Computed values

| formula | space group | method | total magnetic moment [μB/formula unit] |
|---|---|---|---|
| NaCaMnO4 | Pnma, No. 62 | r²SCAN+U | 0.00 |